DFT results

| crystal | space group | functional | result |
|---|---|---|---|
| petzite Ag3AuTe2 | - | r²SCAN | unit cell volume (48 atoms) 1145 Å³ |
| Bi2SSe2 | R-3m, #166 | r²SCAN+D3(BJ) | unit cell volume (hexagonal axes, 15 atoms) 419.5 Å³ |
| Ag-Cu-Al compound Ag2CuAl2 | I4mm, #107 | r²SCAN+rVV10 | conventional cell volume (10 atoms) 151.9 Å³; volume per atom 15.19 Å³ |
| silver bromide (AgBr3) | R-3m, #166 | rSCAN | unit cell volume (hexagonal axes, 12 atoms) 377.3 Å³ |
| Ag6Cd2HgSn3S6Se6 | P1 | r²SCAN | cell volume 631.2 Å³; number of atoms in the cell 24 |
| Ti-Al-Ga compound Ti8AlGa5 | C2/m, #12 | GGA-PBEsol | unit-cell volume 429.4 Å³; number of formula units Z 2 |
| strontium bismuth tantalum oxide (Sr2BiTaO6) | P21/c, #14 | HSE06 | cell volume V (20 atoms) 292.8 Å³; volume per atom 14.64 Å³ |
| SiS | Imma, #74 | r²SCAN+D3(BJ) | volume of the conventional unit cell 188.9 Å³; number of atoms in the cell 8 |
| PtBiTe | Pmn21 | MACE-MPA-0 (machine-learned potential) | volume of the unit cell (6 atoms) 161.4 Å³ |
| TaNbSi2 | R-3m | MACE-MPA-0 (machine-learned potential) | unit cell volume (hexagonal axes) 197.5 Å³; number of atoms in the cell 12 |
| ordered Ga0.5Al0.5Sb0.75As0.25 | Fmm2, #42 | GGA-PBE | unit cell volume 908.2 Å³; number of atoms in the cell 32; volume per atom 28.38 Å³ |
| barium ruthenium antimonide (BaRuSb) | P4/nmm, #129 | GGA-PBEsol | unit cell volume (6 atoms) 162.4 Å³ |
| HfMoTe4 | P2 | r²SCAN+rVV10 | unit cell volume (Z = 1) 167.8 Å³ |
| La-Mg-In compound LaMg6In2 | P4/mmm, #123 | GGA-PBEsol | cell volume (Z = 1) 220.1 Å³ |
| LaSc3As4Se4 | Pm | HSE06 | unit cell volume 252.7 Å³; number of atoms in the cell 12 |
| CsCl-type RuSi | - | GGA-PBE | cell volume (2 atoms) 25.41 Å³ |
| RbTcF6 | Fm-3m | WC | conventional cell volume (Z = 4) 803.9 Å³ |
| europium iridium silicide (EuIr2Si2) | I4/mmm, #139 | revPBE+D3 | unit-cell volume 164.1 Å³; number of formula units Z 2 |
| In4AlPAs4 | R3m | r²SCAN+rVV10 | conventional cell volume (hexagonal axes) 793.5 Å³; number of atoms in the cell 30; volume per atom 26.45 Å³ |
| Ba2NiSbO6 | R-3m, #166 | r²SCAN | volume of the unit cell (hexagonal axes) 842.4 Å³; number of atoms in the cell 60; volume per atom 14.04 Å³ |
| calcium zinc oxide (CaZn2O3) | P3m1, #156 | LDA | cell volume V (6 atoms) 77.13 Å³ |
| yttrium silicide (Y3Si4) | Cmcm, #63 | r²SCAN | cell volume V 576.2 Å³; number of atoms in the cell 28 |
| terbium manganese selenide (Tb2MnSe4) | Pnma, #62 | r²SCAN | conventional cell volume 784.3 Å³; number of formula units Z 4 |
| Ba2SbTaO6 | P4/mmm, #123 | GGA-PBE | unit cell volume 155.5 Å³; number of atoms in the cell 10 |
| pyrite-type PtP2 | - | r²SCAN | unit cell volume (12 atoms) 187.7 Å³ |
| NaCuF2 | R-3m | SevenNet-l3i5 (machine-learned potential) | cell volume V (hexagonal axes) 171.7 Å³; number of atoms in the cell 12; volume per atom 14.31 Å³ |
| Al3Si6N11 | P4bm, #100 | GGA-PBEsol | cell volume (Z = 2) 434.6 Å³; volume per atom 10.87 Å³ |
| hafnium tungsten oxide (HfWO5) | Pm, #6 | SevenNet-0 (machine-learned potential) | cell volume 100.3 Å³; number of atoms in the cell 7; volume per atom 14.33 Å³ |
| CaNi2SiH | Cmcm | r²SCAN | unit-cell volume (20 atoms) 251.4 Å³ |
| rubidium aluminum fluoride (RbAlF4) | Ima2, #46 | r²SCAN | unit cell volume 1048 Å³; number of atoms in the cell 72 |
| Pb3Zn3WSi2O12F2 | P321, #150 | HSE06 | cell volume (Z = 1) 335.8 Å³; volume per atom 14.60 Å³ |
| tantalum indium selenide (TaInSe2) | P-6m2, #187 | HISS | volume of the conventional unit cell (4 atoms) 94.06 Å³ |